CuGaAlPN$_4$ (#82) / AFQMC on cohesion (with the RPA's size correction) / cohesive energy by AFQMC: 4.89 eV per atom / share of the cohesive energy that comes from correlation: 46 %